Simulation summary

ScZnIn (P-62m), spin-orbit: if heavy
functional: r2SCAN meta-GGA
r2SCAN square-wire resistivity ρ (w = 8 nm, T = 300 K, any SOC correction included): 55.7 μΩ·cm

Sc4TiN4 (I4/m)
functional: r2SCAN meta-GGA
r2SCAN square-wire resistivity ρ (w = 8 nm, T = 300 K, any SOC correction included): 50.3 μΩ·cm
τ_Drude (300 K, r2SCAN, SOC-corrected where applicable): 16.4 fs
phonon-limited electrical resistivity at 77 K from the Ziman formula: 1.21 μΩ·cm
r2SCAN plasma energy including any spin-orbit correction: 3.12 eV
phonon-limited TCR at room temperature (r2SCAN, including any SOC correction): 0.494 % per K
ρ_max/ρ_min over directions (r2SCAN, SOC-corrected where applicable): 1.76

ZrGeSi (Cmcm)
functional: r2SCAN meta-GGA
r2SCAN square-wire resistivity ρ (w = 8 nm, T = 300 K, any SOC correction included): 42.4 μΩ·cm
τ_Drude (300 K, r2SCAN, SOC-corrected where applicable): 21.9 fs
r2SCAN Ziman electron-phonon resistivity at 77 K, SOC-corrected where applicable: 2.34 μΩ·cm
r2SCAN plasma energy including any spin-orbit correction: 3.30 eV
phonon-limited TCR at room temperature (r2SCAN, including any SOC correction): 0.386 % per K
ρ_max/ρ_min over directions (r2SCAN, SOC-corrected where applicable): 3.81

Mg2InH2 (I4/mmm), spin-orbit: if heavy
functional: r2SCAN meta-GGA
r2SCAN square-wire resistivity ρ (w = 8 nm, T = 300 K, any SOC correction included): 13.7 μΩ·cm